crystal; symmetry; theory; result
MnAsSeS₃; #2; r2SCAN+rVV10; unit cell volume (12 atoms) 241.2 Å³
RuNiCu; Imm2; PET-OMAD-S (machine-learned potential); "unit cell volume 70.68 Å³; number of formula units Z 2; volume per atom 11.78 Å³"
Sc3ZrC2NHF; R3m; r²SCAN; "unit cell volume (hexagonal axes) 319.7 Å³; number of formula units Z 3"
chalcopyrite CdSiSb₂; -; HSE; cell volume (Z = 4) 483.3 Å³
NiTi₄N₃; #194; r²SCAN; "unit cell volume 170.4 Å³; number of formula units Z 2; volume per atom 10.65 Å³"
LaCo₄Si; #65; GGA-PBEsol; "unit cell volume 164.1 Å³; number of atoms in the cell 12"
NbPt; #51; r²SCAN; "volume of the conventional unit cell 65.16 Å³; number of formula units Z 2"
beta-PbO₂; -; revTPSS; "cell volume V (6 atoms) 86.70 Å³; volume per atom 14.45 Å³"